Computed values

| crystal | symmetry | system | method | workfunction [eV] |
|---|---|---|---|---|
| AsGeIr | P2₁/c | (100) face | r2SCAN | 4.7 |
| La₂O₅Sc₂ | Imma | (031) face | r2SCAN+rVV10 | 3.0 |
| Al₇Au₃Ho | R3̄c | (101̄1) face, Al-terminated, with Al and AuAl beneath | r2SCAN | 4.4 |
| Co₂P (dicobalt phosphide) | Pnma | (111) face | r2SCAN | 4.7 |